First-principles data

formula, symmetry, system, functional, result
W2B3, R-3m, spin-orbit: if heavy, "Eliashberg theory (on r2SCAN's linear response, with PBEsol's spin-orbit correction)", "isotropic Migdal–Eliashberg critical temperature 3.1 K; anisotropic Eliashberg T_c (r2SCAN, with any spin-orbit correction) 3.5 K; electron-phonon coupling constant λ 0.56; r2SCAN logarithmically averaged phonon energy ħω_log, with the spin-orbit coupling correction if any 25.5 meV; r2SCAN electronic specific heat coefficient γ, including any spin-orbit correction 6.57 mJ/(mol K²); clean-limit λ_L (r2SCAN, SOC-corrected where applicable) 44 nm"
InSnBi, R3m, -, isotropic Eliashberg theory in r2SCAN, isotropic Migdal–Eliashberg critical temperature 7.2 K
LaNiCuGe2, P4/nmm, -, isotropic Eliashberg theory in r2SCAN, isotropic Migdal–Eliashberg critical temperature 0.0 K
Nb12RhGe3, Fm-3, spin-orbit: if heavy, isotropic Eliashberg theory in r2SCAN, isotropic Migdal–Eliashberg critical temperature 11.5 K
NbPd7, I4/mmm, -, isotropic Eliashberg theory in r2SCAN, isotropic Migdal–Eliashberg critical temperature 0.0 K
Ni5Al2Ge, Cmmm, spin-orbit: if heavy, isotropic Eliashberg theory in r2SCAN, isotropic Migdal–Eliashberg critical temperature 0.0 K
alpha′-Ag3In, Pm-3m, -, isotropic Eliashberg theory in r2SCAN, isotropic Migdal–Eliashberg critical temperature 0.0 K